Computed values

According to GGA-PBEsol, the strontium lithium sulfide SrLi2S2 [I41/amd] has an E_form of -1.52 eV atom⁻¹.

At the r²SCAN level, Zr2GaN [P63/mmc] shows an E_form of -1.27 eV atom⁻¹.

At the r²SCAN level, the tantalum silicide TaSi [P2/c] shows an E_form of -0.48 eV atom⁻¹.

At the LDA level, TaVSi2As2 [P4mm] shows an E_form of -0.55 eV atom⁻¹.

At the SOGGA level, the Ti-Co-Ag compound TiCo4Ag3 [I4/mmm] shows an E_form of 0.26 eV atom⁻¹.

At the r²SCAN level, Mn3Si2Se6 [P-31c] shows an E_form of -0.72 eV atom⁻¹.

At the r²SCAN level, Sr2Ta2O5N [P4/mmm] shows an E_form of -2.93 eV atom⁻¹.

According to r²SCAN, Ti3O3N2 [Cm] has an E_form of -2.61 eV atom⁻¹.